1. Hf3Te (space group Pm-3n, #223): SCAN+rVV10 unit cell volume (8 atoms) 164.9 Å³
2. Ti3V3Al2C4 (space group P-3m1): r²SCAN+SOC unit cell volume 141.1 Å³, number of atoms in the cell 12
3. Heusler LuCu2In (space group Fm-3m): r²SCAN+SOC unit cell volume (Z = 4) 273.0 Å³
4. Ag4Pt5 (space group I4/mmm, #139): SevenNet-0 (machine-learned potential) unit cell volume 294.5 Å³, number of formula units Z 2
5. Rh4NaAs3 (space group P4/mmm, #123): r2SCAN unit cell volume (8 atoms) 133.6 Å³
6. CuAgF6 (space group C2, #5): r2SCAN unit cell volume (Z = 2) 192.2 Å³
7. Ga2Mo (space group P6222, #180): PET-OMAD-S (machine-learned potential) unit cell volume 312.5 Å³, number of formula units Z 6
8. lithium tetrafluoroborate (space group I41/amd, #141): r2SCAN unit cell volume (24 atoms) 228.2 Å³